Computed values

Compound; Space group; Case; Method; Remark; Result
trigonal ScMnAgCl6; P-31c; -; r2SCAN+U; -; computed smallest direct band-gap energy Eg,dir 2.98 eV
tetragonal CuHfGe; I4/mmm; -; DFT-r2SCAN; -; "slope of ω(P) for the highest-energy phonon 3.0 cm-1/GPa; Grueneisen coefficient of the highest-lying vibrational mode 1.86; minimum mode Grüneisen parameter for frequencies at or above 50 cm-1 1.4; modulus of volume elasticity 147 GPa"
tetragonal WNb2B2; P4/mbm; -; DFT-r2SCAN; -; "EFG Vzz (B) 0.15 ×10²¹ V/m²; EFG asymmetry parameter η at the B site 0.98; modulus of the boron nuclear quadrupole coupling e²Qq/h 0.143 MHz; highest nuclear quadrupole resonance frequency of boron 0.082 MHz"
AuInO2; R-3m; -; HSE06 with spin–orbit coupling; -; "thermoelectric power of the undoped crystal at 600 K with density-of-states scattering -776 μV K⁻¹; thermoelectric power of the undoped crystal at 900 K with density-of-states scattering -520 μV K⁻¹"
rhombohedral ordered PtSn0.25Ge0.75Te; R3; temperature: 300, bands: hse06, carriers: holes, doping: 19; AMSET without the carriers' screening of phonons (r2SCAN's bands fitted to HSE06's, with spin-orbit coupling); -; "AMSET-calculated hole mobility μh at 300 K 1156 cm²/Vs; μh (AMSET, 300 K, second-best axis) 1101 cm²/Vs; relative contribution of polar optical phonons to hole scattering in the pure crystal at 300 K 88 %; 1/τ_POP (holes, pure crystal, 300 K) 6.1 per ps; AMSET carrier mobility at a p-type doping level of 10¹⁹ cm⁻³ and T = 300 K 728 cm²/Vs; hole conductivity σp from AMSET (10¹⁹ holes/cm³, 300 K) 1167 S/cm"
rhombohedral TlZnAs3O6; R3; -; DFT-r2SCAN; without LO-TO splitting; highest phonon wavenumber at q = 0 (without LO–TO splitting) 809 cm⁻¹
monoclinic ordered PbS0.25Te0.75; C2/m; -0.75% uniaxial strain along [010]; DFT-PBEsol; -; "E_strained − E_unstrained 0.284 meV per atom; stress along the uniaxial loading direction (positive for tension) -0.384 GPa"
hexagonal Bi2Sr3Na3P; P-62m; -; r2SCAN+rVV10; -; "energy above the ground-state hull 25 meV per atom; energy of cohesion 2.91 eV/atom; ρ_calc 4.72 g/cm^3; ΔEf with SOC -0.908 eV/atom"
Y2ScCu3; P4/mmm; -; DFT-r2SCAN; metallic, and in good metals electrons carry most of the heat; "B/G 2.07; vl 4.75 km/s; speed of sound (transverse waves) 2.58 km/s; average sound velocity 2.88 km/s; Debye temperature 319 K; κL,min 0.76 W/mK"
chalcopyrite zinc tin phosphide; I-42d; H in an interstitial position (H_i); DFT-HSE06; -; "(+/-) transition level above the valence band 1.20 eV; (+/-) transition level below the conduction band 0.47 eV"
Ti5Ru4In; P4/mmm; -; DFT-r2SCAN; -; bulk modulus B 180 GPa
orthorhombic Pd5RhSc6; Cmmm; -; DFT-r2SCAN; -; "unscreened plasma energy of the conduction electrons 6.06 eV; minimum unscreened ħω_p over polarizations 5.94 eV; ħω of the lowest plasmon 10.89 eV; plasmonic quality factor −ε1/ε2 at 633 nm 0.71; absorptance averaged over the solar spectrum in the opaque limit 37 %; visible light transmittance of a 10 nm film 56 %"